First-principles data

Within r2SCAN, GaMnSm3S7 [P63] is found to have a 1D u_rms(Sm) at 0 K of 0.037 Å, a 1D u_rms(Mn) at 0 K of 0.049 Å, a 1D u_rms(Ga) at 0 K of 0.042 Å and a 1D u_rms(S) at 0 K of 0.051 Å. Al8Ga2V [C2/m] was studied in r2SCAN, where its electron occupation of the 3d subshell per vanadium atom equals 4.1, its occupied V 3d band center relative to the Fermi level equals -1.65 eV, its electron occupation of the 4s subshell per gallium atom equals 1.1, its occupied Ga 4s band center relative to the Fermi level equals -5.85 eV, its electron occupation of the 4p subshell per gallium atom equals 2.1 and its occupied Ga 4p band center relative to the Fermi level equals -4.45 eV. SnHgCl6 [R-3] was studied in r2SCAN, where its lowest zone-centre optic mode frequency (negative when imaginary) equals 44.45 1/cm. Within r2SCAN, Al2GaP2Sb [I-4m2] (external pressure of 3 GPa) is found to have a lowest zone-centre optic mode frequency (negative when imaginary) of 83.22 1/cm, a mean phonon thermal conductivity κph at a temperature of 300 K of 31.12 W m-1 K-1, a κph(300 K) perpendicular to the c axis of 36.08 W m-1 K-1 and a Tr(κL)/3 at 300 K with zero isotopic mass variance of 32.06 W m-1 K-1. Within r2SCAN, Na3Tl2RuO6 [C2/m] is found to have a ρλ along the worst axis of 237 ×10⁻¹⁶ Ω m² and a charge-current spin polarization Pj of -70 %. Within r2SCAN+rVV10, Cu (100) [Fm-3m] covered by BaNb7O9 (001) [P4/mmm], coincidence cell 2 is found to have an ideal work of separation (W_sep) of 1.44 J m-2, a shortest nearest-neighbor distance across the interface of 2.56 Å and an interfacial contact potential of -1.75 eV. Within r2SCAN, Cu3YSr2O7 [Pmmm] is found to have an elastic stiffness constant C44 of 56.1 GPa, an elastic stiffness constant C55 of 31.4 GPa and an elastic stiffness constant C66 of 88.7 GPa. NiMo2WB3 [Cmcm] was studied in r2SCAN, where its EFG tensor eigenvalue Vzz for W equals 7.51 ×10²¹ V/m², its EFG asymmetry parameter η at the W site equals 0.01, its EFG tensor eigenvalue Vzz for Mo equals -1.78 ×10²¹ V/m², its EFG asymmetry parameter η at the Mo site equals 0.26, its modulus of the molybdenum nuclear quadrupole coupling e²Qq/h equals 0.949 MHz and its position of the highest-frequency peak in the molybdenum NQR spectrum equals 0.281 MHz. Within r2SCAN+rVV10, HgAg2SiTeSe3 [Cm] is found to have a formation energy from the elements of -0.24 eV per atom. Within r2SCAN+U, CeV2O5 [Cmcm] is found to have a magnetization M of 0.00 μB per atom. Within r2SCAN, Al2Ta [Pnma] is found to have a Ta 5d contribution to N(EF) in states per eV per Ta atom of 0.85 and an Al 3p contribution to N(EF) in states per eV per Al atom of 0.14. Within r2SCAN, Cu4MgCa5 [C2/m] is found to have an EFG tensor eigenvalue Vzz for Mg of 1.96 ×10²¹ V/m², an EFG asymmetry parameter η at the Mg site of 0.56, a modulus of the magnesium nuclear quadrupole coupling e²Qq/h of 9.43 MHz and a position of the highest-frequency peak in the magnesium NQR spectrum of 2.69 MHz. PbSe [I4/mmm] was studied in r2SCAN+rVV10, where its ΔE(VB1–VB2) equals 0.80 eV. Within r2SCAN, Ti4GeN3 [P63/mmc] is found to have a shear modulus μ of 140 GPa, a Young's modulus of elasticity of 347 GPa, a Poisson's ratio of 0.24, a mass per unit volume of 5.73 g/cm³, a bulk modulus of 225 GPa and a universal elastic anisotropy index of 0.05. a (001)-oriented Al2Cu4Ca3 surface [C2/m] (Ca termination above Cu) was studied in r2SCAN, where its tensile surface stress τ averaged over in-plane directions equals 1.0 N/m. Within r2SCAN+rVV10, InCuBaSe3 [Cmcm] is found to have an EFG tensor eigenvalue Vzz for Ba of -1.52 ×10²¹ V/m², an EFG asymmetry parameter η at the Ba site of 0.15, a modulus of the barium nuclear quadrupole coupling e²Qq/h of 8.69 MHz, a position of the highest-frequency peak in the barium NQR spectrum of 4.36 MHz, an EFG tensor eigenvalue Vzz for Cu of -1.48 ×10²¹ V/m² and an EFG asymmetry parameter η at the Cu site of 0.67. Within r2SCAN, CoGe2 [C2/m] is found to have a computed bandgap energy of 0.00 eV. When CoGe2 (phase not stated) is measured, the band gap is 0 eV (metallic, no gap). Pt2BaO5 [C2/m] was studied in r2SCAN, where its mass per unit volume equals 9.02 g/cm³, its decomposition energy ΔEd (compound minus competing phases) equals -36 meV atom⁻¹, its crystal binding energy relative to isolated atoms equals 4.81 eV per atom and its electronic DOS g(EF) equals 0.28 per eV per atom. Within HSE06, interstitial H (H_i) in Al42.86O42.86N14.29 glass (site-averaged, EF at the VBM, chemical potential referenced to molecular H2) (remark: this method failed its lab check in oxides; a learned potential made the glass) is found to have a formation energy in charge state +1 of -2.43 eV and a formation energy in charge state -1 of 3.95 eV. Ta2Au3Ag3Te8 [R3m] was studied in HSE06, where its computed bandgap energy equals 1.82 eV. Within G₀W₀@r2SCAN, IrLi3H6 [P-31m] (start: r²SCAN) is found to have a minimum direct G0W0 band gap (r2SCAN starting point) of 6.10 eV and an offset of the smallest direct gap above the band gap in G0W0 starting from r2SCAN of 0.16 eV. MgBeO2 [I-42d] was studied in PET-OMat-S (machine-learned potential), where its volume equals 9.3 Å3/atom. CB electrons in ZnCu2GeTe3S [Cm] was studied in HSE06 + spin-orbit coupling, where its maximum S²σ/τ at 300 K equals 3.3 ×10¹⁰ W/(m K² s), its maximum S²σ/τ at 600 K equals 11 ×10¹⁰ W/(m K² s) and its maximum S²σ/τ at 900 K equals 22 ×10¹⁰ W/(m K² s). V2MnAl [Immm] was studied in r2SCAN, where its magnetization M equals 0.00 μB per atom. Within PBEsol, Bi4Ti4Hf [I4/m] is found to have a bulk modulus B of 65 GPa. Within r2SCAN, SrAl2P2O8F2 [P212121] is found to have a cv at 298 K of 0.655 J g⁻¹ K⁻¹. A Ga dopant on a Si site (Ga_Si) in Ni3RuSi8 [Fmmm] (on 1 of 16 sublattice sites) was studied in rMS-RPBEl (remark: doubtful: it includes the strain energy of another functional's geometry), where its substitutional energy equals 0.16 eV. Ni2AgTeO6 [P1] was studied in r2SCAN+U, where its max. atomic moment equals 1.69 μ_B, its magnetic polarization J equals 0.10 T and its energetic preference for ferromagnetism over the lowest-lying alternative ordering equals -26 meV per magnetic atom. CdSrK2F6 [P21/c] was studied in r2SCAN shifted to the HSE06 gap, where its n∞ equals 1.44, its ε∞ equals 2.06, its n at 589 nm equals 1.44, its static electronic birefringence equals 0.002, its optical anisotropy Δn (589 nm) equals 0.003 and its Abbe number (νd) equals 89. Within r2SCAN, Sn2Ti6Sb [P-62m] is found to have a g(EF) of 0.47 per eV per atom. Within r2SCAN, SnGaSc2 [P21/m] is found to have a g(EF) of 0.67 per eV per atom. Within r2SCAN+rVV10, BiZnCs2H [P21/m] is found to have an energy above the hull (EAH) of 29 meV atom⁻¹, a crystal binding energy relative to isolated atoms of 2.02 eV per atom, a mass per unit volume of 4.98 g/cm³ and a ΔHf (incl. SOC) of -0.386 eV per atom.